DFT results

According to DFT-r2SCAN, B2 Ru5 Si1 V2 [P4/mbm] has a nearest neighbours (Ru–B) of 2.14 Å, a nearest neighbours (Ru–Si) of 2.47 Å and a nearest neighbours (V–B) of 2.54 Å.
At the r²SCAN shifted to the HSE06 gap level, Al1 Ba1 Np1 O6 [P312] shows a refractive index at long wavelengths of 2.01, an electronic permittivity of 4.04, a refractive index at 589 nm of 2.09, a birefringence at long wavelengths of 0.121, a birefringence at 589 nm of 0.145 and a Abbe number of 15.
According to r²SCAN+rVV10, Ni5SbTe2 [I4/mmm] has a theoretical band gap of 0.00 eV.
At the r²SCAN+rVV10 level, orthorhombic Pd7Se4(010)/trigonal TiS2(0001) (remark: this method failed a lab check: work of separation) shows a work of separation of 1.16 J/m².
At the DFT-r2SCAN level, LaY4Al [P4/mmm] shows a log moment slope with log volume of 0.47 and a hydrostatic bulk modulus of 41.6 GPa.
According to r²SCAN+U, Co2 O10 P3 [C2/c] has a Neel temperature of 63 K, a mean field temperature of 175 K, a Curie Weiss temperature of 82 K, a magnon bandwidth of 44 meV and a fastest magnon speed of 7.4 km/s.
According to DFT-HSE06, the O 1s core level of M-type GdTaO4 has a binding energy from the valence band top of 526.44 eV.
At the DFT-HSE06 level, B3 Cr5 [I4/mcm] (+3.38% shear strain between [001] and [100]) shows a density of states within about 0.4 eV of the Fermi level of 0.518 states/eV per atom, an energy relative to the unstrained cell of 7.498 meV/atom and a shear stress of 8.009 GPa.
According to DFT-r2SCAN, Cu2 Mg5 Sr1 [Immm] has a states at the Fermi level per eV per atom of its element (Sr 4d) of 1.04 and a states at the Fermi level per eV per atom of its element (Cu 3d) of 0.057.
According to r²SCAN+rVV10, Ag1 Cu1 K4 Sb2 [C2/m] has a quadrupole coupling size (Sb) of 105 MHz and a highest NQR line (Sb) of 30.6 MHz.
According to DFT-r2SCAN, a (20-21) slab of Al1 N1 V2 [P6_3/mmc] has a surface energy of 1.99 J/m².
According to HSE06 + spin-orbit coupling, hole carriers in eitelite Na2Mg(CO3)2 (remark: The holes are so heavy that they may hop rather than move in bands, which the calculation assumes) has a Seebeck coefficient at 900 K (doping 1e+18 per cm³) of 882 μV/K, a Seebeck coefficient at 900 K (doping 1e+19 per cm³) of 684 μV/K, a Seebeck coefficient at 900 K (doping 1e+20 per cm³) of 486 μV/K and a Seebeck coefficient at 900 K (doping 1e+21 per cm³) of 286 μV/K.